DFT (r2SCAN) run on VMn₄Co₁₀Ge₅ (space group R3̄m, rhombohedral) finished: average Bader volume of V = 9.2 Å^3, average Bader volume of Mn = 10.0 Å^3, average Bader volume of Co = 11.5 Å^3, average Bader volume of Ge = 13.4 Å^3